DFT results

Compound	Space group	System	Method	Remark	E_surf [J/m²]
KAuO2	Pmmm	(010) surface	r2SCAN+rVV10	may be polar	1.18
ScMn4Al8	I4/mmm	(110) surface, ending in half a plane of Mn over 2 Al	r2SCAN	-	1.83
tetragonal CsBaSb	No. 129	(101) slab	r2SCAN	-	0.26
pseudobrookite-type Sc2TiO5	-	(001) slab, film thickness 10.0 Å	r2SCAN+D3(BJ)	-	1.23